First-principles data

| crystal | space group | functional | non-SOC r2SCAN band gap [eV] |
|---|---|---|---|
| Ge₂Na₄Te₅ | No. 2 | r2SCAN meta-GGA | 1.30 |
| MgGaAlO₄ (magnesium gallium aluminum oxide) | No. 91 | r2SCAN meta-GGA | 4.85 |
| LiBaP (lithium barium phosphide) | No. 194 | r2SCAN meta-GGA | 1.35 |
| MgGaF₅ (magnesium gallium fluoride) | No. 19 | r2SCAN meta-GGA | 6.61 |
| C26H36Al2Cl6N2 | P-1 | r2SCAN meta-GGA | 1.13 |
| LiMoS2 | P-1 | r2SCAN meta-GGA | 1.17 |
| AsLiO₆Te | No. 163 | r2SCAN meta-GGA | 3.49 |
| KAuH₂ (potassium gold hydride) | No. 62 | r2SCAN meta-GGA | 2.60 |
| Ac2HgOsO8 | C2/m | r2SCAN meta-GGA | 1.20 |
| C₂H₆AuO₂PS₂ | No. 2 | r2SCAN meta-GGA | 2.73 |
| C₂₀H₂₈MgNa₂O₂₆ | No. 12 | r2SCAN meta-GGA | 2.88 |
| AgCu₃O₂ (silver copper oxide) | No. 166 | r2SCAN meta-GGA | 0.92 |
| AgAsMgO₄ | No. 82 | r2SCAN meta-GGA | 2.19 |
| CsLiCd₃O₄ (cesium lithium cadmium oxide) | No. 8 | r2SCAN meta-GGA | 1.43 |
| Rb2Tl2GeO4 | P21/m | r2SCAN meta-GGA | 2.13 |
| As₂K₄Se₅ | No. 14 | r2SCAN meta-GGA | 1.56 |